{"compound": "YBiO2Br2", "space_group": "Pmma", "method": "DFT-PBEsol", "theoretical density [g/cm^3]": 6.55}
{"compound": "stannic oxide", "space_group": "I-42d, no. 122", "lab value": "SnO2 (cassiterite, P42/mnm): density 7 g/cm³ (synthetic); SnO2 (tetragonal, P42/mnm): cohesive energy 1370 kJ/mol, or 4.733 eV per atom (atomization energy at 0 K)", "method": "r2SCAN+rVV10", "theoretical density [g/cm^3]": 4.01, "atomisation energy per atom [eV/atom]": 4.47}
{"compound": "CePa", "space_group": "I41/amd, no. 141", "method": "DFT-r2SCAN", "theoretical density [g/cm^3]": 12.16, "E_compound − E_competing phases [meV atom⁻¹]": 65, "atomisation energy per atom [eV/atom]": 5.11, "DOS at E_F [per eV per atom]": 1.81}
{"compound": "NbCo2Rh5", "space_group": "P4/mmm, no. 123", "method": "DFT-r2SCAN", "theoretical density [g/cm^3]": 11.07, "atomisation energy per atom [eV/atom]": 5.63, "DOS at E_F [per eV per atom]": 0.66}
{"compound": "HfAs", "space_group": "P63/mmc, no. 194", "method": "r2SCAN+rVV10", "theoretical density [g/cm^3]": 10.53, "E_compound − E_competing phases [meV atom⁻¹]": 41, "atomisation energy per atom [eV/atom]": 6.01, "DOS at E_F [per eV per atom]": 0.46}
{"compound": "Ba2TeO3", "space_group": "Imm2, no. 44", "method": "r2SCAN+rVV10", "theoretical density [g/cm^3]": 6.24, "atomisation energy per atom [eV/atom]": 4.81}
{"compound": "MgFeSn6O8", "space_group": "C2/m, no. 12", "system": "no spin", "method": "r2SCAN+rVV10", "theoretical density [g/cm^3]": 6.42, "atomisation energy per atom [eV/atom]": 4.66}
{"compound": "AgBAs2S5", "space_group": "P2, no. 3", "method": "DFT-r2SCAN", "theoretical density [g/cm^3]": 3.17, "E_compound − E_competing phases [meV atom⁻¹]": 113, "atomisation energy per atom [eV/atom]": 3.44}
{"compound": "PaIr3B2", "space_group": "P4/mmm, no. 123", "method": "DFT-r2SCAN", "theoretical density [g/cm^3]": 15.17, "E_compound − E_competing phases [meV atom⁻¹]": 406, "atomisation energy per atom [eV/atom]": 6.96, "DOS at E_F [per eV per atom]": 0.55}
{"compound": "KFeP", "space_group": "P4/nmm", "method": "DFT-r2SCAN", "theoretical density [g/cm^3]": 2.58, "atomisation energy per atom [eV/atom]": 3.42, "DOS at E_F [per eV per atom]": 0.55}
{"compound": "YGa3Al4O12", "space_group": "Pmmn, no. 59", "system": "no spin", "method": "DFT-r2SCAN", "theoretical density [g/cm^3]": 5.38, "atomisation energy per atom [eV/atom]": 5.90}
{"compound": "magnesium orthotellurate", "space_group": "R-3, no. 148", "lab value": "density 4.45 g/cm³ (single crystal, X-ray density, X-ray diffraction)", "method": "r2SCAN+rVV10", "theoretical density [g/cm^3]": 4.50, "E_compound − E_competing phases [meV atom⁻¹]": -46, "atomisation energy per atom [eV/atom]": 4.90}
{"compound": "Nb2CuZn3", "space_group": "R-3m, no. 166", "method": "DFT-r2SCAN", "theoretical density [g/cm^3]": 8.53, "E_compound − E_competing phases [meV atom⁻¹]": 9, "atomisation energy per atom [eV/atom]": 3.70, "DOS at E_F [per eV per atom]": 0.57}
{"compound": "GaRuO4", "space_group": "P21/c", "method": "DFT-r2SCAN", "theoretical density [g/cm^3]": 6.29, "E_compound − E_competing phases [meV atom⁻¹]": 5, "atomisation energy per atom [eV/atom]": 4.88}
{"compound": "WMoRhAl5", "space_group": "P4/mmm, no. 123", "method": "DFT-PBEsol", "theoretical density [g/cm^3]": 7.299, "avg. NN distance r_NN [angstrom]": 2.698, "lattice parameter a [angstrom]": 3.815, "c-axis length [angstrom]": 8.090, "average of the 12 shortest interatomic distances from the Rh site [angstrom]": 2.713}
{"compound": "RbBe3H7", "space_group": "C2, no. 5", "method": "DFT-r2SCAN", "theoretical density [g/cm^3]": 1.69, "E_compound − E_competing phases [meV atom⁻¹]": 10, "atomisation energy per atom [eV/atom]": 2.75}
{"compound": "Pb2MgTeO6", "space_group": "Fm-3m", "method": "DFT-r2SCAN", "theoretical density [g/cm^3]": 8.64, "E_compound − E_competing phases [meV atom⁻¹]": 6, "atomisation energy per atom [eV/atom]": 4.28}
{"compound": "TiZr3N4", "space_group": "I4/mmm", "method": "DFT-PBEsol", "theoretical density [g/cm^3]": 6.965, "avg. NN distance r_NN [angstrom]": 2.220, "lattice parameter a [angstrom]": 4.486, "c-axis length [angstrom]": 8.945, "average of the 6 shortest interatomic distances from the Ti site [angstrom]": 2.225}
{"compound": "KTiS2", "space_group": "P63/mmc", "method": "DFT-r2SCAN", "theoretical density [g/cm^3]": 2.99, "atomisation energy per atom [eV/atom]": 4.45, "DOS at E_F [per eV per atom]": 0.29}
{"compound": "Rh2AlZn", "space_group": "P4/mmm, no. 123", "method": "DFT-PBEsol", "theoretical density [g/cm^3]": 9.440, "avg. NN distance r_NN [angstrom]": 2.573, "average distance d_avg from Zn to the 8 nearest atoms [angstrom]": 2.573, "average distance d_avg from Al to the 8 nearest atoms [angstrom]": 2.573}
{"compound": "LiTh6Pt3", "space_group": "P63mc, no. 186", "system": "no spin", "method": "DFT-r2SCAN", "theoretical density [g/cm^3]": 11.82, "atomisation energy per atom [eV/atom]": 6.05, "DOS at E_F [per eV per atom]": 1.12}
{"compound": "Tl4SnS3", "space_group": "I4cm, no. 108", "lab value": "Tl4SnS3 (P4/ncc): density 7.85 g/cm³ (directly measured density)", "method": "r2SCAN+rVV10", "theoretical density [g/cm^3]": 7.93, "E_compound − E_competing phases [meV atom⁻¹]": 47, "atomisation energy per atom [eV/atom]": 3.14}
{"compound": "CuCoSeCl", "space_group": "I212121, no. 24", "method": "DFT-r2SCAN", "theoretical density [g/cm^3]": 4.75, "E_compound − E_competing phases [meV atom⁻¹]": 126, "atomisation energy per atom [eV/atom]": 3.53}
{"compound": "HfZrZn6", "space_group": "Fm-3m", "method": "DFT-r2SCAN", "theoretical density [g/cm^3]": 8.49, "E_compound − E_competing phases [meV atom⁻¹]": 37, "atomisation energy per atom [eV/atom]": 2.86, "DOS at E_F [per eV per atom]": 0.59}
{"compound": "GdNiGa4", "space_group": "Cmcm, no. 63", "method": "DFT-r2SCAN", "theoretical density [g/cm^3]": 8.07, "E_compound − E_competing phases [meV atom⁻¹]": 9, "atomisation energy per atom [eV/atom]": 3.89, "DOS at E_F [per eV per atom]": 0.30}
{"compound": "zirconium fluoride", "space_group": "I-42m, no. 121", "lab value": "ZrF4 (C2/c): cohesive energy 5.85 eV per atom (heats of formation); ZrF4 (monoclinic, C2/c): density 4.6 g/cm³ (single crystal)", "method": "DFT-r2SCAN", "theoretical density [g/cm^3]": 5.02, "atomisation energy per atom [eV/atom]": 5.83}
{"compound": "LiSnN", "space_group": "P3m1, no. 156", "method": "vdW-DF-cx", "theoretical density [g/cm^3]": 5.17, "E_compound − E_competing phases [meV atom⁻¹]": 18}
{"compound": "potassium nickel trichloride", "space_group": "Imma, no. 74", "method": "r2SCAN+U", "theoretical density [g/cm^3]": 3.03, "E_compound − E_competing phases [meV atom⁻¹]": 40}
{"compound": "InTaF6", "space_group": "P-31c, no. 163", "method": "DFT-PBE", "theoretical density [g/cm^3]": 3.25, "E_compound − E_competing phases [meV atom⁻¹]": 3, "atomisation energy per atom [eV/atom]": 5.12}
{"compound": "Y3GaTe6", "space_group": "Fdd2", "method": "r2SCAN+rVV10", "theoretical density [g/cm^3]": 5.42, "E_compound − E_competing phases [meV atom⁻¹]": 119, "atomisation energy per atom [eV/atom]": 4.35}
{"compound": "Y6NiGa2", "space_group": "Immm, no. 71", "method": "DFT-r2SCAN", "theoretical density [g/cm^3]": 5.19, "atomisation energy per atom [eV/atom]": 4.32, "DOS at E_F [per eV per atom]": 0.567}
{"compound": "cobalt metaphosphate", "space_group": "I4122, no. 98", "method": "DFT-PBE", "theoretical density [g/cm^3]": 1.41, "atomisation energy per atom [eV/atom]": 5.19}